Computed values

| compound | space group | functional | result |
|---|---|---|---|
| TiMo₂AlC₂ (titanium molybdenum aluminum carbide) | P6₃/mmc, No. 194 | PBEsol | conventional cell volume (Z = 2) 142.6 Å³ |
| KAg₂Cl₃ (potassium silver chloride) | Immm, No. 71 | PBEsol | volume of the conventional unit cell 276.1 Å³; number of formula units Z 2 |